Calculated properties

Sr2MgBi2 (space group Cmc21), at 600 K
functional: r²SCAN+rVV10
phonon thermal conductivity along the a axis: 1.0 W/mK
lattice contribution to the b-axis thermal conductivity: 0.62 W/mK
κ$_L$ along c: 0.68 W/mK

a-HfSiO (atomic ratio Hf:Si:O = 16.7:16.7:66.7), H$_{O}$ defect
functional: HSE06 hybrid DFT
remark: this method missed its lab check; a learned potential made the glass
1σ site-to-site variation in the vertical trap level above E$_V$, charge state change 0 to +1: 1.04 eV
1σ site-to-site variation in the vertical trap level above E$_V$, charge state change 0 to -1: 0.22 eV
1σ site-to-site variation in the vertical trap level above E$_V$, charge state change -1 to 0: 0.96 eV

amorphous zirconium scandium oxide (Sc/(Zr+Sc) = 0.24)
functional: r2SCAN meta-GGA
remark: a learned potential made the glass
DC dielectric constant: 23.794

Mg2PtPd (space group Cmmm)
functional: HSE06 hybrid DFT
electronic density of states near the Fermi level (within about 0.2 eV): 0.178 states/eV per atom
⟨v$_F$⟩: 12.43 10⁵ m/s
Voigt–Reuss–Hill shear modulus: 54.93 GPa
Young's modulus (Voigt–Reuss–Hill average): 142.4 GPa
Poisson's ratio (Voigt–Reuss–Hill average): 0.296
polycrystalline longitudinal sound velocity: 4.512 km s⁻¹

Ag$_2$GeTe$_2$Se (space group Cmc2$_1$, #36), mobile holes (h⁺)
functional: r²SCAN with spin–orbit coupling
remark: The undoped crystal's own electrons and holes change the coefficient by 10 μV/K or more up to 10¹⁸ per cm³ at 300 K, up to 10¹⁹ at 600 K and up to 10²⁰ at 900 K, and the second set's often at heavier doping and lower temperature too. Those values, of which some even have their sign reversed, hang on the gap, and on giving electrons and holes the same relaxation time. r2SCAN usually makes a gap too narrow. HSE06 gives these bands a gap of 0.53 eV
Seebeck coefficient at 600 K and a carrier concentration of 1e+18 cm⁻³: -109 μV/K
Seebeck coefficient at 600 K and a carrier concentration of 1e+19 cm⁻³: 79 μV/K
Seebeck coefficient at 600 K and a carrier concentration of 1e+20 cm⁻³: 250 μV/K
Seebeck coefficient at 600 K and a carrier concentration of 1e+21 cm⁻³: 83 μV/K

melilite-type Nd$_2$Be$_2$SiO$_7$, T = 300 K
functional: r2SCAN meta-GGA
phonon thermal conductivity along the a axis: 8.4 W/mK
lattice contribution to the b-axis thermal conductivity: 8.4 W/mK
κ$_L$ along c: 9.4 W/mK

Fe$_4$Co (space group I4/m, #87)
functional: r²SCAN with spin–orbit coupling
cobalt orbital moment m$_{orb}$ for S ∥ c: 0.063 μB
m$_{orb}$(Co) for M ∥ a: 0.061 μB

Ta$_4$Nb$_4$Mo$_3$ (space group C2/m, #12)
functional: r2SCAN meta-GGA
bandwidth of hyperbolic dispersion: 0.00 eV
mean imaginary dielectric constant ε₂ due to interband transitions at wavelengths of 800 to 2500 nm: 35

amorphous HfAl2O5, Zr on Al's site, mean over sites, Fermi level at the valence band's top, against ω-Zr and fcc Al
functional: r2SCAN meta-GGA
remark: the same calculation in HSE06 failed its lab check; a learned potential made the glass
E$_f$ (q = +1): -2.72 eV
E$_f$ (q = 0): 1.11 eV
E$_f$ (q = -1): 5.19 eV

LaV$_2$Al$_{20}$ (space group Fd$\bar{3}$m, #227)
functional: rVV10
formation enthalpy: -0.2 eV atom⁻¹

MgZrO$_3$ (space group R$\bar{3}$, #148)
functional: r2SCAN meta-GGA
K$_0$: 156 GPa

Ag$_2$MnSiSe$_4$ (space group I$\bar{4}$2m, #121)
functional: r²SCAN+rVV10
conduction-band effective mass: 0.25 mₑ

RhSeI (space group P21/m), sheet, 1 layer
functional: rev-vdW-DF2
formation enthalpy: -0.4 eV atom⁻¹

CoCu (space group Pm-3m)
functional: PBEsol+SOC
electronic density of states near the Fermi level (within about 0.2 eV): 0.877 states/eV per atom
highest spin magnetic moment among all atomic sites: 1.402 μB
largest orbital moment magnitude on any atom: 0.087 μB

Cu$_7$Au$_5$ (space group C2/m, #12)
functional: r2SCAN meta-GGA
total magnetic moment per atom: 0.0 μB/atom

NaYTe$_2$ (space group R$\bar{3}$m, #166)
functional: r²SCAN+rVV10
electron effective mass in the ab plane: 0.42 mₑ
effective mass of electrons along the crystallographic c axis: 0.64 mₑ

GaB$_3$As$_3$P (space group P3m1, #156)
functional: HSE06 hybrid DFT
lowest optical phonon frequency at Γ (imaginary shown as negative): 70.54 cm^-1

TlSeO$_3$ (space group P2$_1$/c, #14)
functional: r2SCAN meta-GGA
principal EFG component V$_{zz}$ at the Se site: -34.9 ×10²¹ V/m²
EFG asymmetry parameter η at the Se site: 0.05

SrCu$_3$Se$_3$ (space group R$\bar{3}$, #148)
functional: r2SCAN meta-GGA
volume per atom: 22 Å^3/atom

PtP$_2$S$_6$ (space group C2, #5), Br$_{S}$ defect, crystallographic site 4c, frac. coords. [0.24, -0.0, 0.76]
functional: r²SCAN+rVV10 with HSE06 band edges
emission bandwidth at room temperature for hole capture by a center of charge 0: 0.31 eV

VHSe (space group P2$_1$/m, #11)
functional: r²SCAN+rVV10
CIE 1976 lightness: 68
CIELAB a*: -4
CIELAB yellow-blue coordinate b*: -3
colour coordinate C* (CIELAB): 5

In$_3$GaAl$_2$Sb$_6$ (space group Pmm2, #25)
functional: PET-OMAD-S (machine-learned potential)
volume per atom: 32 Å^3/atom

CaMn(BO3)2 (space group R-3)
functional: r²SCAN+U shifted to the HSE06 gap
real part of the refractive index at 589 nm with the electric field perpendicular to c: 2.18
RI at 589 nm (along c): 1.95

AuSbS$_3$ (space group P2$_1$/c, #14)
functional: r²SCAN+rVV10
B/G: 1.73
longitudinal wave velocity: 2.43 km s⁻¹
transverse elastic wave velocity v$_t$: 1.39 km s⁻¹
mean sound velocity v$_m$: 1.54 km s⁻¹
characteristic Debye temperature Θ: 155 K
κ$_{ph}$,min: 0.33 W/mK